We ran PBEsol on Bi2MoZr6 (P-62m, hexagonal) and found that its magnetization M is 0.00 μB/atom.

We ran r²SCAN on Cd2Pt3NaH (P4/mmm, tetragonal) and found that its magnetization M is 0.00 μB/atom.

We ran r²SCAN on SnCo3MnTi (P3m1, trigonal) and found that its magnetization M is 1.00 μB/atom.

We ran r²SCAN+rVV10 on MnThSiN (P4/nmm, tetragonal) and found that its magnetization M is 0.00 μB/atom.